Calculated properties

Q: What does r2SCAN+rVV10 give for K4YNp3Se8 in R-3m?
A: The cell volume (hexagonal axes, Z = 3) is 1435 Å³.

Q: What does HSE06 give for PbCl2F in I4/mmm?
A: The cell volume is 522.2 Å³, the number of atoms in the cell is 16 and the volume per atom is 32.64 Å³.

Q: What does r2SCAN give for Cu2CdSiSe2S2 in C2?
A: The cell volume is 329.9 Å³, the number of atoms in the cell is 16 and the volume per atom is 20.62 Å³.

Task: estimate the PBE result for cubic BaPtGe in P2_13, No. 198.
Answer: cell volume (12 atoms) 321.2 Å³

Task: estimate the PBE result for NbAl in P-6m2.
Answer: cell volume 34.68 Å³ and number of atoms in the cell 2

Q: What does PET-MAD-S 1.6 (machine-learned potential) give for CdCl2 in Fdd2 (remark: doubtful: it relaxed to a cell whose proportions differ from the given one's by over 8%)?
A: The cell volume (Z = 8) is 703.6 Å³ and the volume per atom is 29.32 Å³.

Q: What does PET-OMAD-S (machine-learned potential) give for cubic LaScAl2 in Fm-3m, No. 225?
A: The cell volume (Z = 4) is 358.5 Å³.

Task: estimate the MACE-MPA-0 (machine-learned potential) result for tetragonal ZrVN2 in P4/mmm, No. 123.
Answer: cell volume (4 atoms) 43.04 Å³

Task: estimate the PBEsol result for tetragonal Nb2Si in I4/mcm, No. 140.
Answer: cell volume (12 atoms) 191.9 Å³ and volume per atom 15.99 Å³

Q: What does optPBE-vdW give for tetragonal MgCd4O5 in I4/m, No. 87?
A: The cell volume is 259.8 Å³ and the number of formula units Z is 2.

Task: estimate the SevenNet-0+D3(BJ) (machine-learned potential) result for XeBr2 in I4/mmm (remark: doubtful: it relaxed to a cell whose proportions differ from the given one's by over 8%).
Answer: cell volume 241.4 Å³, number of formula units Z 2 and volume per atom 40.23 Å³

Task: estimate the r2SCAN+rVV10 result for hexagonal K7NaSe3 in P6_3mc, No. 186.
Answer: cell volume (Z = 2) 787.2 Å³

Task: estimate the r2SCAN result for triclinic Tc5ZnGa3Si6 in P1, No. 1.
Answer: cell volume 398.1 Å³ and number of formula units Z 2

Task: estimate the MACE-MPA-0 (machine-learned potential) result for tetragonal Nb2Ta2GeSi in P4mm, No. 99.
Answer: cell volume 101.9 Å³ and number of formula units Z 1

Q: What does r2SCAN give for Zr2AlN in C2/m?
A: The cell volume is 131.4 Å³, the number of formula units Z is 2 and the volume per atom is 16.42 Å³.

Task: estimate the r2SCAN result for rhombohedral LiZn2InO4 in R-3m, No. 166.
Answer: cell volume (hexagonal axes) 273.1 Å³ and number of atoms in the cell 24

Task: estimate the rVV10 result for TeSe2 in R-3m.
Answer: cell volume (hexagonal axes) 260.7 Å³ and number of atoms in the cell 9

Task: estimate the r2SCAN+rVV10 result for monoclinic AmBrCl2 in Pm, No. 6.
Answer: cell volume (8 atoms) 208.6 Å³

Q: What does r2SCAN give for orthorhombic Pd5Ag2Au2Sn3 in Imm2, No. 44?
A: The cell volume is 415.9 Å³ and the number of atoms in the cell is 24.

Q: What does PBE give for cubic Ni in Fm-3m, No. 225?
A: The cell volume is 43.46 Å³, the number of atoms in the cell is 4 and the volume per atom is 10.86 Å³.

Task: estimate the r2SCAN result for hexagonal SrDySi4N7 in P6_3mc, No. 186.
Answer: cell volume 307.8 Å³ and number of formula units Z 2

Q: What does LDA give for hexagonal CdS?
A: The cell volume is 96.29 Å³ and the number of formula units Z is 2.

Task: estimate the PBEsol+D3(BJ) result for tetragonal AgCuIn in I4/mmm, No. 139.
Answer: cell volume (Z = 4) 200.1 Å³ and volume per atom 16.67 Å³

Q: What does MACE-MPA-0 (machine-learned potential) give for Ta2W3Mo4 in P-3m1?
A: The cell volume (Z = 1) is 146.7 Å³ and the volume per atom is 16.30 Å³.